Within PBEsol, BeAg2SnS4 (space group I-4) is found to have an electron effective mass m* of 0.16 m0.